Calculated properties

Calculations on monoclinic Ba2 Ir1 O12 Os3 (C2, #5) with r2SCAN yield a cohesion energy of 5.46 eV/atom, a calculated density of 7.88 g/cm^3 and an energy of formation including the spin-orbit interaction of -1.600 eV/atom.